With DFT (r2SCAN), we obtain for Fe2MnAl (No. 99) an elastic modulus c11 of 146 GPa, an elastic modulus c12 of 126 GPa, an elastic modulus c13 of 88.0 GPa, an elastic modulus c33 of 156 GPa, an elastic modulus c44 of 105 GPa and an elastic modulus c66 of 81.5 GPa.
Calculations on BaF3 (No. 166) with DFT (r2SCAN) yield an elastic modulus c11 of 121 GPa, an elastic modulus c12 of 51.7 GPa, an elastic modulus c13 of 31.7 GPa, an elastic modulus c33 of 151 GPa, an elastic modulus c44 of 24.6 GPa and an elastic modulus c14 of 17.7 GPa.
With DFT (r2SCAN), we obtain for ZnGa (Cmcm) an elastic modulus c44 of 13.8 GPa, an elastic modulus c55 of 47.3 GPa and an elastic modulus c66 of 29.9 GPa.
Calculations on Hf5Te4 (No. 87) with DFT (r2SCAN) yield an elastic modulus c16 of 6.4 GPa.
With DFT (r2SCAN), we obtain for Sr2BiTaO6 (No. 12) an elastic modulus c44 of 67.3 GPa, an elastic modulus c55 of 67.9 GPa, an elastic modulus c66 of 28.5 GPa, an elastic modulus c15 of 8.6 GPa, an elastic modulus c25 of -14.9 GPa and an elastic modulus c35 of -23.5 GPa.
With r²SCAN+rVV10, we obtain for C14H14CoN2O4 (No. 2) an elastic modulus c44 of 21.6 GPa, an elastic modulus c55 of 12.1 GPa, an elastic modulus c66 of 12.5 GPa, an elastic modulus c14 of 1.8 GPa, an elastic modulus c15 of -0.2 GPa and an elastic modulus c16 of 0.2 GPa.
Calculations on CrB-type ZrSi with DFT (r2SCAN) yield an elastic modulus c44 of 81.8 GPa, an elastic modulus c55 of 154 GPa and an elastic modulus c66 of 88.0 GPa.
Calculations on La2ZnS4 (Pnma) with r²SCAN+rVV10 yield an elastic modulus c44 of 21.1 GPa, an elastic modulus c55 of 20.5 GPa and an elastic modulus c66 of 21.1 GPa.
With DFT (r2SCAN), we obtain for RhBO3 (R-3c) an elastic modulus c11 of 467 GPa, an elastic modulus c12 of 171 GPa, an elastic modulus c13 of 163 GPa, an elastic modulus c33 of 252 GPa, an elastic modulus c44 of 133 GPa and an elastic modulus c14 of 50.4 GPa.
With DFT (r2SCAN), we obtain for Y3Pd2Sn4 (No. 12) an elastic modulus c44 of 39.4 GPa, an elastic modulus c55 of 26.2 GPa, an elastic modulus c66 of 31.7 GPa, an elastic modulus c15 of -27.1 GPa, an elastic modulus c25 of -10.6 GPa and an elastic modulus c35 of -14.4 GPa.
With DFT (r2SCAN), we obtain for Ag5Al6 (No. 8) an elastic modulus c44 of 33.5 GPa, an elastic modulus c55 of 39.5 GPa, an elastic modulus c66 of 32.0 GPa, an elastic modulus c15 of -7.5 GPa, an elastic modulus c25 of -1.1 GPa and an elastic modulus c35 of -4.9 GPa.
With DFT (r2SCAN), we obtain for YNi6Al6 (No. 71) an elastic modulus c44 of 58.4 GPa, an elastic modulus c55 of 100 GPa and an elastic modulus c66 of 66.7 GPa.